Calculations on LiInS<sub>2</sub> in No. 8 with r2SCAN yield a D<sub>calc</sub> of 3.39 g cm⁻³ and a cohesive energy per atom of 3.58 eV per atom. When LiInS2 (orthorhombic, Pna21) is measured, the density is 3.54 g/cm³.